When CdZn2S3 [Cc] is calculated with HSE06, the cell volume (Z = 4) is 519.1 Å³.
We ran PBEsol on HfNF [R-3m] and found that its cell volume (hexagonal axes, 18 atoms) is 205.5 Å³ and its volume per atom is 11.42 Å³.
We ran r2SCAN on intermetallic AgAl [I4_1/amd, no. 141] and found that its unit cell volume (8 atoms) is 131.9 Å³.
When intermetallic Y3RuAu2 [P4/mmm, no. 123] is calculated with HSE06, the volume of the conventional unit cell is 131.3 Å³ and the number of formula units Z is 1.